Compound & Space group & Case & Functional & Result \\
\hline
Pb1 Sr1 & No. 63 & - & r²SCAN & energy above hull 0.0 meV/atom; cohesive energy 3.03 eV/atom; states at Fermi level 0.34 per eV per atom; unenhanced Sommerfeld coefficient 1.60 mJ/(mol K²); density 6.70 g/cm³; formation energy with spin-orbit coupling -0.751 eV/atom \\
Ag2 B1 In1 Se4 & No. 82 & - & r²SCAN & isochoric heat capacity (50 K) 79.2 J/(mol K); isochoric heat capacity (100 K) 131.2 J/(mol K); isochoric heat capacity (200 K) 168.8 J/(mol K); isochoric heat capacity (298 K) 182.4 J/(mol K); isochoric heat capacity (600 K) 194.4 J/(mol K); isochoric heat capacity (1000 K) 197.6 J/(mol K) \\
Au2 Ni1 Zn4 & No. 139 & - & r²SCAN & energy above hull 60 meV/atom; cohesive energy 2.65 eV/atom; states at Fermi level 0.36 per eV per atom; unenhanced Sommerfeld coefficient 6.02 mJ/(mol K²); density 11.11 g/cm³; formation energy with spin-orbit coupling -0.174 eV/atom \\
Ta3Mo2Fe & P4/mmm & (101) surface, 9.0 Å film & PBEsol+DMFT & electronic heat capacity coefficient γ 16.740 mJ/(mol K²) \\
La3PtNTe & P21/m & - & r²SCAN+rVV10 & energy above hull 101 meV/atom; cohesive energy 5.83 eV/atom; states at Fermi level 0.28 per eV per atom; unenhanced Sommerfeld coefficient 3.96 mJ/(mol K²); density 6.84 g/cm³; formation energy with spin-orbit coupling -1.468 eV/atom \\
In5 Ni1 & No. 51 & - & r²SCAN & cohesive energy 2.85 eV/atom; states at Fermi level 0.36 per eV per atom; unenhanced Sommerfeld coefficient 5.10 mJ/(mol K²); density 7.87 g/cm³ \\
Nb3Rh & Pm-3n & - & r²SCAN, quasi-harmonic to first order, at constant pressure, with the electrons' part, if any & heat capacity at constant pressure at 300 K by r2SCAN 97.2 J/(mol K) \\
Co1 Fe3 Mn2 & No. 12 & (001) in-plane biaxial strain of -0.8% & PBEsol+DMFT & electronic heat capacity coefficient γ 46.164 mJ/(mol K²) \\